Calculated properties

Compound & Space group & Method & Result \\
\hline
Ag1 Co2 La4 & Cmcm & DFT-r2SCAN & avg. Bader charge (La) 0.96 e; avg. Bader charge (Co) -1.26 e; avg. Bader charge (Ag) -1.32 e \\
B2 Ca1 La1 Pt8 & P6/mmm & DFT-r2SCAN & avg. Bader charge (Ca) 1.49 e; avg. Bader charge (La) 1.74 e; avg. Bader charge (Pt) -0.48 e; avg. Bader charge (B) 0.31 e \\